Q: What does r2SCAN give for PtY6O12 (space group No. 148) (temp. 300 K)?
A: The median mean free path Λ of thermal energy carriers is 34 nm, the median speed of heat-carrying phonons is 3.2 km/s and the median lifetime of heat-carrying phonons is 9.6 ps.

Q: What does r2SCAN+rVV10 give for AlGaMgTe4 (space group No. 82) (temp. 300 K)?
A: The median mean free path Λ of thermal energy carriers is 72 nm, the median speed of heat-carrying phonons is 1.7 km/s and the median lifetime of heat-carrying phonons is 39 ps.

Q: What does r2SCAN+U give for alpha-cobalt pyrophosphate (space group No. 14) (temp. 300 K)?
A: The median mean free path Λ of thermal energy carriers is 28 nm, the median speed of heat-carrying phonons is 3.2 km/s and the median lifetime of heat-carrying phonons is 7.3 ps.

Task: estimate the r2SCAN result for Be2Y2SiO7 (space group No. 113) (temp. 600 K).
Answer: median mean free path Λ of thermal energy carriers 25 nm, median speed of heat-carrying phonons 4.3 km/s and median lifetime of heat-carrying phonons 6.1 ps

Task: estimate the r2SCAN+rVV10 result for InSiS3 (space group No. 162) (temp. 300 K).
Answer: median mean free path Λ of thermal energy carriers 91 nm, median speed of heat-carrying phonons 3.1 km/s and median lifetime of heat-carrying phonons 27 ps

Task: estimate the r2SCAN+rVV10 result for Y2SrSe4 (space group No. 63) (temp. 600 K).
Answer: median mean free path Λ of thermal energy carriers 4.2 nm, median speed of heat-carrying phonons 1.9 km/s and median lifetime of heat-carrying phonons 2.4 ps

Q: What does r2SCAN give for BeSiAsP (space group No. 9) (temp. 600 K)?
A: The median mean free path Λ of thermal energy carriers is 220 nm, the median speed of heat-carrying phonons is 3.8 km/s and the median lifetime of heat-carrying phonons is 52 ps.

Q: What does r2SCAN+rVV10 give for MgBa2S3 (space group No. 62) (temp. 600 K)?
A: The median mean free path Λ of thermal energy carriers is 19 nm, the median speed of heat-carrying phonons is 2.3 km/s and the median lifetime of heat-carrying phonons is 7.7 ps.

Task: estimate the r2SCAN result for RhGaCuO4 (space group No. 91) (temp. 600 K).
Answer: median mean free path Λ of thermal energy carriers 32 nm, median speed of heat-carrying phonons 3.1 km/s and median lifetime of heat-carrying phonons 7.8 ps

Task: estimate the r2SCAN result for CuAu-ordered copper aluminum disulfide (temp. 600 K).
Answer: median mean free path Λ of thermal energy carriers 65 nm, median speed of heat-carrying phonons 3.1 km/s and median lifetime of heat-carrying phonons 17 ps

Task: estimate the r2SCAN+rVV10 result for UP2S7 (space group Fddd) (at 600 K).
Answer: median mean free path Λ of thermal energy carriers 28 nm, median speed of heat-carrying phonons 1.9 km/s and median lifetime of heat-carrying phonons 13 ps

Q: What does r2SCAN give for GaScS3 (space group No. 62) (temp. 600 K)?
A: The median mean free path Λ of thermal energy carriers is 43 nm, the median speed of heat-carrying phonons is 2.5 km/s and the median lifetime of heat-carrying phonons is 16 ps.